Within HSE06, triclinic RbAlUS4 (rubidium aluminum uranium sulfide) in P-1, no. 2 is found to have a calculated direct band gap of 2.34 eV.
trigonal Sc2SeO6 in P321, no. 150 was studied in r2SCAN, where its calculated direct band gap equals 3.08 eV.
tetragonal CdCuAgSiS4 in I-4, no. 82 was studied in r2SCAN, where its calculated direct band gap equals 1.27 eV.
Li2CdPuCl8 in P2/m was studied in HSE06, where its calculated direct band gap equals 2.16 eV.
Within HSE06, triclinic MnMgP2O7 in P-1, no. 2 is found to have a calculated direct band gap of 5.25 eV.
tetragonal CsNa2Pb2Br7 (cesium sodium lead bromide) in I4/mmm, no. 139 was studied in HSE06, where its calculated direct band gap equals 2.60 eV, its calculated band gap with SOC equals 1.60 eV and its calculated direct band gap with SOC equals 1.60 eV.
Within HSE06, monoclinic Mn3Ti5O16 (manganese titanium oxide) in Cm, no. 8 is found to have a calculated direct band gap of 3.53 eV.
monoclinic ZnNi4O5 (zinc nickel oxide) in C2/m, no. 12 was studied in r2SCAN, where its calculated direct band gap equals 2.28 eV.
Within HSE06, Cu2CdS2 in P-3m1 is found to have a calculated direct band gap of 1.28 eV and a calculated band gap with SOC of 0.98 eV.
tetragonal In2GeS in I-42d, no. 122 was studied in HSE06, where its calculated direct band gap equals 0.69 eV and its calculated band gap with SOC equals 0.67 eV.
Within HSE06, orthorhombic intermetallic Cs2ScInSn3 in Pnma, no. 62 is found to have a calculated direct band gap of 1.24 eV and a calculated band gap with SOC of 1.21 eV.
monoclinic Rb2Li2ZrSe4 (rubidium lithium zirconium selenide) in C2/m, no. 12 was studied in HSE06, where its calculated direct band gap equals 1.68 eV and its calculated band gap with SOC equals 1.60 eV.
tetragonal Ge3O4 in P4_2/mbc, no. 135 was studied in GW (G0W0@r2SCAN), where its calculated direct band gap equals 3.96 eV, its spectral weight of the quasiparticle peak at the VBM equals 0.79, its Z_CBM equals 0.82, its calculated band gap with SOC equals 3.93 eV and its calculated direct band gap with SOC equals 3.95 eV.
monoclinic Nb3BaO7N in Cm, no. 8 was studied in HSE06, where its calculated direct band gap equals 2.71 eV and its calculated band gap with SOC equals 2.70 eV.
Within HSE06, NaMg2Al6VSi6O19(BO3)3(OH)3 in Cm is found to have a calculated direct band gap of 3.26 eV.
cubic Sn3As8 (tin arsenide) in I2_13, no. 199 was studied in HSE06, where its calculated direct band gap equals 2.41 eV and its calculated band gap with SOC equals 2.27 eV.